Mo3B2Se9 [P-62m]
functional: r2SCAN+D4
conventional cell volume (Z = 1): 296.5 Å³

TiCuZnGa [Pmmm, orthorhombic]
functional: r2SCAN+rVV10
unit cell volume: 56.23 Å³
number of formula units Z: 1

Li3Np2TiS6 [C2/m, monoclinic]
functional: r2SCAN meta-GGA
cell volume V: 479.8 Å³
number of atoms in the cell: 24
volume per atom: 19.99 Å³

Ti4NbIn5 [P4/mmm, tetragonal]
functional: r2SCAN meta-GGA
unit cell volume: 192.3 Å³
number of formula units Z: 1